Simulation summary

According to r²SCAN+rVV10, hexagonal Y$_3$Ga$_2$Te$_2$ (space group No. 187) has a relative mass increase Δm/m$_0$ for the first Mg uptake step of 13.8 %.